[DFT-r2SCAN] Ir6ZrY5 (space group Immm): mean Bader atomic volume of yttrium = 13.6 Å^3, mean Bader atomic volume of zirconium = 12.8 Å^3, mean Bader atomic volume of iridium = 25.7 Å^3
[DFT-r2SCAN] CaZrP2O8 (space group Pnma): mean Bader atomic volume of calcium = 12.5 Å^3, mean Bader atomic volume of zirconium = 9.9 Å^3, mean Bader atomic volume of phosphorus = 2.7 Å^3, mean Bader atomic volume of oxygen = 15.7 Å^3
[r2SCAN+rVV10] SrCaNiSi (space group R3m): mean Bader atomic volume of strontium = 29.7 Å^3, mean Bader atomic volume of calcium = 31.3 Å^3, mean Bader atomic volume of nickel = 23.0 Å^3, mean Bader atomic volume of silicon = 27.7 Å^3
[r2SCAN+U] V2O4H (space group Pm): mean Bader atomic volume of vanadium = 7.4 Å^3, mean Bader atomic volume of oxygen = 11.8 Å^3, mean Bader atomic volume of hydrogen = 1.4 Å^3
[r2SCAN+rVV10] CaLa2InO (space group P4/mmm): mean Bader atomic volume of calcium = 15.1 Å^3, mean Bader atomic volume of lanthanum = 25.6 Å^3, mean Bader atomic volume of indium = 44.9 Å^3, mean Bader atomic volume of oxygen = 13.7 Å^3
[DFT-r2SCAN] PtRh2CoLa6 (space group R3): mean Bader atomic volume of lanthanum = 28.5 Å^3, mean Bader atomic volume of cobalt = 25.9 Å^3, mean Bader atomic volume of rhodium = 31.3 Å^3, mean Bader atomic volume of platinum = 33.5 Å^3
[DFT-r2SCAN] IrFe5 (space group P4/mmm): mean Bader atomic volume of iron = 11.3 Å^3, mean Bader atomic volume of iridium = 17.6 Å^3
[DFT-r2SCAN] SnCoLi2S4 (space group Pc): mean Bader atomic volume of lithium = 3.7 Å^3, mean Bader atomic volume of cobalt = 13.1 Å^3, mean Bader atomic volume of tin = 18.5 Å^3, mean Bader atomic volume of sulfur = 32.7 Å^3
[r2SCAN+rVV10] SrCeAgSe2S (space group Cmcm): mean Bader atomic volume of silver = 20.1 Å^3, mean Bader atomic volume of strontium = 19.7 Å^3, mean Bader atomic volume of cerium = 20.2 Å^3, mean Bader atomic volume of selenium = 33.4 Å^3, mean Bader atomic volume of sulfur = 26.8 Å^3
[r2SCAN+rVV10] C30H26F8S2 (space group P-1): mean Bader atomic volume of carbon = 8.7 Å^3, mean Bader atomic volume of hydrogen = 6.7 Å^3, mean Bader atomic volume of sulfur = 23.7 Å^3, mean Bader atomic volume of fluorine = 15.4 Å^3
[DFT-r2SCAN] Pt4Nb9Ge (space group I4/mcm): mean Bader atomic volume of niobium = 15.5 Å^3, mean Bader atomic volume of platinum = 19.9 Å^3, mean Bader atomic volume of germanium = 18.3 Å^3
[DFT-r2SCAN] CuRh2Sr2 (space group Immm): mean Bader atomic volume of strontium = 19.3 Å^3, mean Bader atomic volume of rhodium = 26.0 Å^3, mean Bader atomic volume of copper = 20.1 Å^3
[r2SCAN+rVV10] YCe3Cs4Se8 (space group R-3m): mean Bader atomic volume of cesium = 38.3 Å^3, mean Bader atomic volume of cerium = 21.6 Å^3, mean Bader atomic volume of yttrium = 15.8 Å^3, mean Bader atomic volume of selenium = 39.2 Å^3
[DFT-r2SCAN] AlRhMnTi (space group I-4m2): mean Bader atomic volume of titanium = 9.9 Å^3, mean Bader atomic volume of manganese = 14.4 Å^3, mean Bader atomic volume of rhodium = 24.0 Å^3, mean Bader atomic volume of aluminum = 9.0 Å^3
[DFT-r2SCAN] Ba2WO5 (space group Pnma): mean Bader atomic volume of barium = 22.7 Å^3, mean Bader atomic volume of tungsten = 8.7 Å^3, mean Bader atomic volume of oxygen = 13.7 Å^3
[DFT-r2SCAN] InCa7N4 (space group Pbam): mean Bader atomic volume of calcium = 14.9 Å^3, mean Bader atomic volume of indium = 57.8 Å^3, mean Bader atomic volume of nitrogen = 22.2 Å^3